Compound; Space group; Theory; Result
AlHCl₄; C2/c, No. 15; r2SCAN+rVV10; "field gradient Vzz (Al) -0.62 ×10²¹ V/m²; field gradient's asymmetry (Al) 0.04; quadrupole coupling size (Al) 2.19 MHz; highest NQR line (Al) 0.657 MHz; field gradient Vzz (H) 0.52 ×10²¹ V/m²; field gradient's asymmetry (H) 0.08"
SrSc(BO3)2; R-3; DFT-r2SCAN; "field gradient Vzz (O) 2.89 ×10²¹ V/m²; field gradient's asymmetry (O) 0.82; quadrupole coupling size (O) 1.79 MHz; highest NQR line (O) 0.487 MHz"
Rh₄Sc₃Y; R3̄m, No. 166; DFT-r2SCAN; "field gradient Vzz (Y) 0.41 ×10²¹ V/m²; field gradient's asymmetry (Y) 0.00"
Rh₇Ti₄Si₆; Im3̄m, No. 229; DFT-r2SCAN; "field gradient Vzz (Ti) 9.03 ×10²¹ V/m²; field gradient's asymmetry (Ti) 0.00; quadrupole coupling size (Ti) 53.9 MHz; highest NQR line (Ti) 11.6 MHz; field gradient Vzz (Si) 0.73 ×10²¹ V/m²; field gradient's asymmetry (Si) 0.00"
Al₂Co₃Mg; P4/mmm, No. 123; DFT-r2SCAN; "field gradient Vzz (Mg) -0.05 ×10²¹ V/m²; field gradient's asymmetry (Mg) 0.00; quadrupole coupling size (Mg) 0.253 MHz; highest NQR line (Mg) 0.076 MHz; field gradient Vzz (Al) -0.18 ×10²¹ V/m²; field gradient's asymmetry (Al) 0.00"
Zr2Rh3Au; P-3m1; DFT-r2SCAN; "field gradient Vzz (Zr) 3.43 ×10²¹ V/m²; field gradient's asymmetry (Zr) 0.00; quadrupole coupling size (Zr) 14.6 MHz; highest NQR line (Zr) 4.38 MHz"
Mg3Au2In3; P-62m; DFT-r2SCAN; "field gradient Vzz (Mg) 1.24 ×10²¹ V/m²; field gradient's asymmetry (Mg) 0.42; quadrupole coupling size (Mg) 5.96 MHz; highest NQR line (Mg) 1.73 MHz; field gradient Vzz (In) 5.22 ×10²¹ V/m²; field gradient's asymmetry (In) 1"
Rh₂RuNiLa₈; P2/m, No. 10; DFT-r2SCAN; "field gradient Vzz (Ni) -4.27 ×10²¹ V/m²; field gradient's asymmetry (Ni) 0.82; quadrupole coupling size (Ni) 16.7 MHz; highest NQR line (Ni) 9.24 MHz; field gradient Vzz (Ru) -4.89 ×10²¹ V/m²; field gradient's asymmetry (Ru) 0.94"
Al₆Cu₅Pd; Cmmm, No. 65; DFT-r2SCAN; "field gradient Vzz (Pd) 0.86 ×10²¹ V/m²; field gradient's asymmetry (Pd) 0.40; quadrupole coupling size (Pd) 13.7 MHz; highest NQR line (Pd) 4.00 MHz"
FrI₂F; P4/mmm, No. 123; r2SCAN+rVV10; "field gradient Vzz (F) 7.76 ×10²¹ V/m²; field gradient's asymmetry (F) 0.00"
Cu₄Ta₅Si₄; I4/m, No. 87; DFT-r2SCAN; "field gradient Vzz (Cu) -1.09 ×10²¹ V/m²; field gradient's asymmetry (Cu) 0.08; quadrupole coupling size (Cu) 5.82 MHz; highest NQR line (Cu) 2.92 MHz; field gradient Vzz (Si) 0.81 ×10²¹ V/m²; field gradient's asymmetry (Si) 0.06"
AgMgBa₃; Cmcm, No. 63; DFT-r2SCAN; "field gradient Vzz (Mg) 0.07 ×10²¹ V/m²; field gradient's asymmetry (Mg) 0.31; quadrupole coupling size (Mg) 0.319 MHz; highest NQR line (Mg) 0.094 MHz; field gradient Vzz (Ag) 2.13 ×10²¹ V/m²; field gradient's asymmetry (Ag) 0.72"
MnK₃N₃; C2/m, No. 12; DFT-r2SCAN; "field gradient Vzz (Mn) 5.23 ×10²¹ V/m²; field gradient's asymmetry (Mn) 0.44; quadrupole coupling size (Mn) 41.7 MHz; highest NQR line (Mn) 12.1 MHz"
RbRhSe₂O₈; R3̄, No. 148; DFT-r2SCAN; "field gradient Vzz (Se) -7.14 ×10²¹ V/m²; field gradient's asymmetry (Se) 0.00"
TaTl₂CsO₄; Imm2, No. 44; DFT-r2SCAN; "field gradient Vzz (Ta) -11.6 ×10²¹ V/m²; field gradient's asymmetry (Ta) 0.70; quadrupole coupling size (Ta) 888 MHz; highest NQR line (Ta) 180 MHz"
Bi₁₂Rh₄La; Im3̄, No. 204; r2SCAN+rVV10; "field gradient Vzz (La) 0.00 ×10²¹ V/m²; field gradient Vzz (Bi) -28.6 ×10²¹ V/m²; field gradient's asymmetry (Bi) 0.35; quadrupole coupling size (Bi) 292 MHz; highest NQR line (Bi) 48.2 MHz"
C₄H₁₀ClNO₂; P2₁/c, No. 14; r2SCAN+rVV10; "field gradient Vzz (N) 2.63 ×10²¹ V/m²; field gradient's asymmetry (N) 0.11; quadrupole coupling size (N) 1.30 MHz; highest NQR line (N) 1.01 MHz; field gradient Vzz (Cl) 2.58 ×10²¹ V/m²; field gradient's asymmetry (Cl) 0.65"
Zr3Ni2Ge4; C2/m; DFT-r2SCAN; "field gradient Vzz (Ni) 2.36 ×10²¹ V/m²; field gradient's asymmetry (Ni) 0.22; quadrupole coupling size (Ni) 9.23 MHz; highest NQR line (Ni) 4.65 MHz"
CsCl4; P21/c; r2SCAN+rVV10; "field gradient Vzz (Cs) 2.37 ×10²¹ V/m²; field gradient's asymmetry (Cs) 0.59; quadrupole coupling size (Cs) 0.196 MHz; highest NQR line (Cs) 0.041 MHz"
AgY₈Ge₅; I4̄, No. 82; DFT-r2SCAN; "field gradient Vzz (Ag) -15.5 ×10²¹ V/m²; field gradient's asymmetry (Ag) 0.00"
MnAg₂Na₂Cl₆; C2/m, No. 12; r2SCAN+U+rVV10; "field gradient Vzz (Na) 0.31 ×10²¹ V/m²; field gradient's asymmetry (Na) 0.32; quadrupole coupling size (Na) 0.777 MHz; highest NQR line (Na) 0.395 MHz; field gradient Vzz (Ag) -2.50 ×10²¹ V/m²; field gradient's asymmetry (Ag) 0.36"
SrRh4As3; P4/mmm; DFT-r2SCAN; "field gradient Vzz (Sr) -3.61 ×10²¹ V/m²; field gradient's asymmetry (Sr) 0.00; quadrupole coupling size (Sr) 26.6 MHz; highest NQR line (Sr) 4.44 MHz; field gradient Vzz (Rh) 0.64 ×10²¹ V/m²; field gradient's asymmetry (Rh) 0.24"
PdRhMg₂; P4/mmm, No. 123; DFT-r2SCAN; "field gradient Vzz (Mg) 0.52 ×10²¹ V/m²; field gradient's asymmetry (Mg) 0.70; quadrupole coupling size (Mg) 2.52 MHz; highest NQR line (Mg) 0.700 MHz; field gradient Vzz (Rh) -1.72 ×10²¹ V/m²; field gradient's asymmetry (Rh) 0.00"
Zn₄PdCa₅; P4/mmm, No. 123; DFT-r2SCAN; "field gradient Vzz (Pd) -4.92 ×10²¹ V/m²; field gradient's asymmetry (Pd) 0.00; quadrupole coupling size (Pd) 78.5 MHz; highest NQR line (Pd) 23.6 MHz"